DFT results

AgZn2GaS4 [I-42m, tetragonal] by G₀W₀@HSE06 → min. E_g^dir (G0W0, HSE06 start) 3.20 eV, E_g^dir − E_g (HSE06+G0W0) 0.00 eV